Calculations on amorphous Fe69Ni16B15 alloy with DFT (r2SCAN) (remark: a learned potential made the glass) yield a material density of 7.629 g/cm³, an average coordination number of 12.265, an average distance between bonded atoms of 2.486 Å and a formation energy relative to the pure elements of 0.037 eV atom⁻¹.

Calculations on AlHf2O3 (No. 2) with DFT (r2SCAN) yield a D_calc of 9.12 g/cm³, a ΔE vs. competing phases of 75 meV atom⁻¹, an energy of cohesion of 7.04 eV atom⁻¹ and a N(E_F) of 0.10 per eV per atom.

Calculations on Li2MgO2 (No. 164) with DFT (r2SCAN) yield a D_calc of 2.77 g/cm³, a ΔE vs. competing phases of 29 meV atom⁻¹ and an energy of cohesion of 4.46 eV atom⁻¹.

With DFT-PBEsol, we obtain for Ag2SiO3 (P21/c) a D_calc of 5.959 g/cm³, a mean nearest-neighbor separation of 1.837 Å, a unit-cell edge length a of 6.533 Å, a lattice constant b of 5.436 Å, a c-axis length of 11.17 Å and a β (conventional cell) of 125.0 °. Measurements on Ag2SiO3 (orthorhombic, P212121) find a density of 6070 kg/m³.

With r2SCAN+rVV10, we obtain for K3AgAl4O8 (No. 14) a D_calc of 3.53 g/cm³ and a ΔE vs. competing phases of 31 meV atom⁻¹.

With DFT (r2SCAN), we obtain for Mn6ZnP4 (P-6m2) a D_calc of 5.84 g/cm³.

Calculations on Nb4VGe (No. 38) with DFT (r2SCAN) yield a D_calc of 8.207 g/cm³, a mean nearest-neighbor separation of 2.747 Å, a unit-cell edge length a of 3.422 Å, a lattice constant b of 4.378 Å, a c-axis length of 13.37 Å and an average distance from V to its 8 nearest neighbors of 2.770 Å.

With r2SCAN+rVV10, we obtain for MgMoF8 (No. 13) a D_calc of 3.52 g/cm³, a ΔE vs. competing phases of 31 meV atom⁻¹ and an energy of cohesion of 4.52 eV atom⁻¹.